Calculated properties

- Ti3NiIr2InAl2 [Amm2]: r²SCAN energy above hull 30 meV/atom, cohesive energy 5.49 eV/atom, states at Fermi level 0.19 per eV per atom, unenhanced Sommerfeld coefficient 4.05 mJ/(mol K²), density 9.11 g/cm³, formation energy with spin-orbit coupling -0.757 eV/atom
- Ta2NbCN2 [Pm]: PBEsol+DMFT electronic heat capacity coefficient γ 3.174 mJ/(mol K²)